DFT results

Calculations on AuAg5F6 (C2/m) with r2SCAN + spin-orbit coupling (remark: The undoped crystal's own electrons and holes change the coefficient by 10 μV/K or more up to 10¹⁸ per cm³ at 600 K and up to 10²⁰ at 900 K, and the second set's often at heavier doping and lower temperature too. Those values, of which some even have their sign reversed, hang on the gap, and on giving electrons and holes the same relaxation time. r2SCAN usually makes a gap too narrow. HSE06 gives these bands a gap of 1.76 eV) yield a thermopower of the undoped material at 600 K assuming DOS-proportional scattering of -593 μV/K and a thermopower of the undoped material at 900 K assuming DOS-proportional scattering of -439 μV/K.
With r2SCAN + spin-orbit coupling, we obtain for VCu3TeS3 (R3m) (remark: The undoped crystal's own electrons and holes change the coefficient by 10 μV/K or more up to 10¹⁸ per cm³ at 900 K, and the second set's often at heavier doping and lower temperature too. Those values hang on the gap, and on giving electrons and holes the same relaxation time. r2SCAN usually makes a gap too narrow. HSE06 gives these bands a gap of 1.56 eV) a thermopower of the undoped material at 600 K assuming DOS-proportional scattering of 716 μV/K and a thermopower of the undoped material at 900 K assuming DOS-proportional scattering of 479 μV/K.
Calculations on La2OTe2 (Ibam) with HSE06 + spin-orbit coupling yield a thermopower of the undoped material at 300 K assuming DOS-proportional scattering of -137 μV/K, a thermopower of the undoped material at 600 K assuming DOS-proportional scattering of -147 μV/K and a thermopower of the undoped material at 900 K assuming DOS-proportional scattering of -155 μV/K.
Calculations on Ag2BaSiTe3S (Cm) with r2SCAN + spin-orbit coupling (remark: The undoped crystal's own electrons and holes change the coefficient by 10 μV/K or more up to 10¹⁸ per cm³ at 900 K, and the second set's often at heavier doping and lower temperature too. Those values hang on the gap, and on giving electrons and holes the same relaxation time. r2SCAN usually makes a gap too narrow. HSE06 gives these bands a gap of 1.28 eV) yield a thermopower of the undoped material at 600 K assuming DOS-proportional scattering of 111 μV/K and a thermopower of the undoped material at 900 K assuming DOS-proportional scattering of 78 μV/K.
With r2SCAN + spin-orbit coupling, we obtain for Mg5BaSb4 (P-3m1) (remark: The undoped crystal's own electrons and holes change the coefficient by 10 μV/K or more up to 10¹⁸ per cm³ at 600 K and up to 10¹⁹ at 900 K, and the second set's often at heavier doping and lower temperature too. Those values, of which some even have their sign reversed, hang on the gap, and on giving electrons and holes the same relaxation time. r2SCAN usually makes a gap too narrow. HSE06 gives these bands a gap of 0.65 eV) a thermopower of the undoped material at 300 K assuming DOS-proportional scattering of 594 μV/K and a thermopower of the undoped material at 600 K assuming DOS-proportional scattering of 179 μV/K.
Calculations on VAgK2S4 (Fddd) with r2SCAN + spin-orbit coupling yield a thermopower of the undoped material at 900 K assuming DOS-proportional scattering of 818 μV/K.
Calculations on AuScSnTe3 (P21/m) with r2SCAN + spin-orbit coupling (remark: The undoped crystal's own electrons and holes change the coefficient by 10 μV/K or more up to 10¹⁹ per cm³ at 600 K and up to 10²⁰ at 900 K, and the second set's often at heavier doping and lower temperature too. Those values hang on the gap, and on giving electrons and holes the same relaxation time. r2SCAN usually makes a gap too narrow. HSE06 gives these bands a gap of 0.54 eV) yield a thermopower of the undoped material at 300 K assuming DOS-proportional scattering of -150 μV/K, a thermopower of the undoped material at 600 K assuming DOS-proportional scattering of 1 μV/K and a thermopower of the undoped material at 900 K assuming DOS-proportional scattering of 55 μV/K.
Calculations on thallium gallium selenide (TlGaSe2) (I4/mcm) with HSE06 + spin-orbit coupling yield a thermopower of the undoped material at 600 K assuming DOS-proportional scattering of -470 μV/K and a thermopower of the undoped material at 900 K assuming DOS-proportional scattering of -326 μV/K.
With HSE06 + spin-orbit coupling, we obtain for half-Heusler PdScSb a thermopower of the undoped material at 300 K assuming DOS-proportional scattering of 633 μV/K, a thermopower of the undoped material at 600 K assuming DOS-proportional scattering of 328 μV/K and a thermopower of the undoped material at 900 K assuming DOS-proportional scattering of 229 μV/K.
Calculations on Al2SiO (I-42d) with r2SCAN + spin-orbit coupling (remark: The undoped crystal's own electrons and holes change the coefficient by 10 μV/K or more up to 10²⁰ per cm³ at 300 K, up to 10²¹ at 600 K and up to 10²¹ at 900 K, and the second set's often at heavier doping and lower temperature too. Those values hang on the overlap, and on giving electrons and holes the same relaxation time. r2SCAN can close a real gap. HSE06 gives these bands no gap) yield a thermopower of the undoped material at 300 K assuming DOS-proportional scattering of -12 μV/K, a thermopower of the undoped material at 600 K assuming DOS-proportional scattering of -33 μV/K and a thermopower of the undoped material at 900 K assuming DOS-proportional scattering of -36 μV/K.
With r2SCAN + spin-orbit coupling, we obtain for In7Pt3 (Im-3m) (remark: The undoped crystal's own electrons and holes change the coefficient by 10 μV/K or more up to 10²¹ per cm³ at 300 K, up to 10²¹ at 600 K and up to 10²¹ at 900 K, and the second set's often at heavier doping and lower temperature too. Those values, of which some even have their sign reversed, hang on the overlap, and on giving electrons and holes the same relaxation time. HSE06 gives these bands no gap) a thermopower of the undoped material at 300 K assuming DOS-proportional scattering of -6 μV/K, a thermopower of the undoped material at 600 K assuming DOS-proportional scattering of -16 μV/K and a thermopower of the undoped material at 900 K assuming DOS-proportional scattering of -22 μV/K.
Calculations on Cu2Bi2O2SeS (P4mm) with HSE06 + spin-orbit coupling yield a thermopower of the undoped material at 600 K assuming DOS-proportional scattering of -665 μV/K and a thermopower of the undoped material at 900 K assuming DOS-proportional scattering of -445 μV/K.
Calculations on BeCdSn2As4 (I-4) with HSE06 + spin-orbit coupling yield a thermopower of the undoped material at 600 K assuming DOS-proportional scattering of -633 μV/K and a thermopower of the undoped material at 900 K assuming DOS-proportional scattering of -417 μV/K.
With r2SCAN + spin-orbit coupling, we obtain for Cu3AsS4 (I-42m) (remark: The undoped crystal's own electrons and holes change the coefficient by 10 μV/K or more up to 10²⁰ per cm³ at 300 K, up to 10²⁰ at 600 K and up to 10²¹ at 900 K, and the second set's often at heavier doping and lower temperature too. Those values hang on the overlap, and on giving electrons and holes the same relaxation time. r2SCAN can close a real gap. HSE06 gives these bands a gap of 0.72 eV) a thermopower of the undoped material at 300 K assuming DOS-proportional scattering of -79 μV/K, a thermopower of the undoped material at 600 K assuming DOS-proportional scattering of -56 μV/K and a thermopower of the undoped material at 900 K assuming DOS-proportional scattering of -36 μV/K.
With r2SCAN + spin-orbit coupling, we obtain for zirconium disulphide (ZrS2) (R-3m) (remark: The undoped crystal's own electrons and holes change the coefficient by 10 μV/K or more up to 10¹⁸ per cm³ at 900 K, and the second set's often at heavier doping and lower temperature too. Those values hang on the gap, and on giving electrons and holes the same relaxation time. r2SCAN usually makes a gap too narrow. HSE06 gives these bands a gap of 1.62 eV) a thermopower of the undoped material at 600 K assuming DOS-proportional scattering of -163 μV/K and a thermopower of the undoped material at 900 K assuming DOS-proportional scattering of -59 μV/K.
Calculations on GaInZnTe2Se2 (P1) with r2SCAN + spin-orbit coupling yield a thermopower of the undoped material at 900 K assuming DOS-proportional scattering of -763 μV/K.
Calculations on Na2Cu4S3 (C2/m) with HSE06 + spin-orbit coupling yield a thermopower of the undoped material at 600 K assuming DOS-proportional scattering of -338 μV/K and a thermopower of the undoped material at 900 K assuming DOS-proportional scattering of -156 μV/K.
With r2SCAN + spin-orbit coupling, we obtain for PdNa2F4 (P2_1/c) a thermopower of the undoped material at 900 K assuming DOS-proportional scattering of 1021 μV/K.
Calculations on Nb3TeCl7 (P-3m1) with r2SCAN + spin-orbit coupling (remark: The undoped crystal's own electrons and holes change the coefficient by 10 μV/K or more up to 10¹⁸ per cm³ at 600 K and up to 10²⁰ at 900 K, and the second set's often at heavier doping and lower temperature too. Those values, of which some even have their sign reversed, hang on the gap, and on giving electrons and holes the same relaxation time. r2SCAN usually makes a gap too narrow. HSE06 gives these bands a gap of 1.57 eV; The holes are so heavy that they may hop rather than move in bands, which the calculation assumes) yield a thermopower of the undoped material at 900 K assuming DOS-proportional scattering of -207 μV/K.
With HSE06 + spin-orbit coupling, we obtain for ordered MgSiAs1.5P0.5 (C2) a thermopower of the undoped material at 900 K assuming DOS-proportional scattering of -798 μV/K.
With HSE06 + spin-orbit coupling, we obtain for AuYTe2 (Amm2) a thermopower of the undoped material at 300 K assuming DOS-proportional scattering of -2 μV/K, a thermopower of the undoped material at 600 K assuming DOS-proportional scattering of -4 μV/K and a thermopower of the undoped material at 900 K assuming DOS-proportional scattering of -8 μV/K.
With HSE06 + spin-orbit coupling, we obtain for SrTe2 (I4/mcm) a thermopower of the undoped material at 600 K assuming DOS-proportional scattering of 649 μV/K and a thermopower of the undoped material at 900 K assuming DOS-proportional scattering of 444 μV/K.
With r2SCAN + spin-orbit coupling, we obtain for Ba2BiInO6 (Fm-3m) (remark: The undoped crystal's own electrons and holes change the coefficient by 10 μV/K or more up to 10¹⁹ per cm³ at 300 K, up to 10²⁰ at 600 K and up to 10²¹ at 900 K, and the second set's often at heavier doping and lower temperature too. Those values, of which some even have their sign reversed, hang on the gap, and on giving electrons and holes the same relaxation time. r2SCAN usually makes a gap too narrow. HSE06 gives these bands a gap of 0.89 eV) a thermopower of the undoped material at 300 K assuming DOS-proportional scattering of -125 μV/K, a thermopower of the undoped material at 600 K assuming DOS-proportional scattering of -73 μV/K and a thermopower of the undoped material at 900 K assuming DOS-proportional scattering of -59 μV/K.
Calculations on Pt5TlAs (P4/mmm) with HSE06 + spin-orbit coupling yield a thermopower of the undoped material at 300 K assuming DOS-proportional scattering of 16 μV/K, a thermopower of the undoped material at 600 K assuming DOS-proportional scattering of 17 μV/K and a thermopower of the undoped material at 900 K assuming DOS-proportional scattering of 15 μV/K.
With r2SCAN + spin-orbit coupling, we obtain for BaAgSb (P63/mmc) (remark: The undoped crystal's own electrons and holes change the coefficient by 10 μV/K or more up to 10¹⁸ per cm³ at 300 K, up to 10¹⁹ at 600 K and up to 10¹⁹ at 900 K, and the second set's often at heavier doping and lower temperature too. Those values hang on the gap, and on giving electrons and holes the same relaxation time. r2SCAN usually makes a gap too narrow. HSE06 gives these bands a gap of 0.33 eV) a thermopower of the undoped material at 300 K assuming DOS-proportional scattering of 225 μV/K, a thermopower of the undoped material at 600 K assuming DOS-proportional scattering of 128 μV/K and a thermopower of the undoped material at 900 K assuming DOS-proportional scattering of 95 μV/K.
Calculations on wolframite-type indium orthovanadate with r2SCAN + spin-orbit coupling yield a thermopower of the undoped material at 900 K assuming DOS-proportional scattering of 140 μV/K.
With HSE06 + spin-orbit coupling, we obtain for ZrGeTe4 (Cmc2_1) a thermopower of the undoped material at 300 K assuming DOS-proportional scattering of 380 μV/K, a thermopower of the undoped material at 600 K assuming DOS-proportional scattering of 206 μV/K and a thermopower of the undoped material at 900 K assuming DOS-proportional scattering of 132 μV/K.
Calculations on cubic perovskite rubidium lead trichloride (Pm-3m) with HSE06 + spin-orbit coupling yield a thermopower of the undoped material at 900 K assuming DOS-proportional scattering of 178 μV/K.
Calculations on HoAgPb (P63mc) with r2SCAN + spin-orbit coupling (remark: The undoped crystal's own electrons and holes change the coefficient by 10 μV/K or more up to 10²⁰ per cm³ at 300 K, up to 10²¹ at 600 K and up to 10²¹ at 900 K, and the second set's often at heavier doping and lower temperature too. Those values, of which some even have their sign reversed, hang on the overlap, and on giving electrons and holes the same relaxation time. r2SCAN can close a real gap) yield a thermopower of the undoped material at 300 K assuming DOS-proportional scattering of 2 μV/K, a thermopower of the undoped material at 600 K assuming DOS-proportional scattering of 6 μV/K and a thermopower of the undoped material at 900 K assuming DOS-proportional scattering of 9 μV/K.
Calculations on BiTe2 (C2/m) with HSE06 + spin-orbit coupling yield a thermopower of the undoped material at 300 K assuming DOS-proportional scattering of -201 μV/K, a thermopower of the undoped material at 600 K assuming DOS-proportional scattering of -104 μV/K and a thermopower of the undoped material at 900 K assuming DOS-proportional scattering of -64 μV/K.
With r2SCAN + spin-orbit coupling, we obtain for pyrite-type SiP2 (Pa-3) (remark: The undoped crystal's own electrons and holes change the coefficient by 10 μV/K or more up to 10²¹ per cm³ at 300 K, up to 10²¹ at 600 K and up to 10²¹ at 900 K, and the second set's often at heavier doping and lower temperature too. Those values hang on the overlap, and on giving electrons and holes the same relaxation time. r2SCAN can close a real gap. HSE06 gives these bands no gap) a thermopower of the undoped material at 300 K assuming DOS-proportional scattering of 4 μV/K, a thermopower of the undoped material at 600 K assuming DOS-proportional scattering of -5 μV/K and a thermopower of the undoped material at 900 K assuming DOS-proportional scattering of -19 μV/K.
Calculations on ordered Ba0.5Sr1.5Ge (Pmc2_1) with HSE06 + spin-orbit coupling yield a thermopower of the undoped material at 300 K assuming DOS-proportional scattering of -693 μV/K, a thermopower of the undoped material at 600 K assuming DOS-proportional scattering of -407 μV/K and a thermopower of the undoped material at 900 K assuming DOS-proportional scattering of -295 μV/K.